Calculated properties

Task: estimate the r2SCAN result for La2MnNi4Ge3 (space group P-4m2).
Answer: mean Bader charge (La) 1.51 e, mean Bader charge (Mn) 0.48 e, mean Bader charge (Ni) -0.51 e and mean Bader charge (Ge) -0.48 e

Q: What does r2SCAN give for SrCa10Mg2 (space group Fmmm)?
A: The mean Bader charge (Sr) is 1.19 e and the mean Bader charge (Mg) is -2.05 e.

Task: estimate the r2SCAN result for HfFe8Al3 (space group P3m1).
Answer: mean Bader charge (Hf) 1.44 e, mean Bader charge (Fe) -0.56 e and mean Bader charge (Al) 1.02 e

Q: What does r2SCAN give for Y2Pd4AlSn3 (space group P-4m2)?
A: The mean Bader charge (Y) is 1.76 e, the mean Bader charge (Pd) is -1.27 e, the mean Bader charge (Al) is 1.40 e and the mean Bader charge (Sn) is 0.05 e.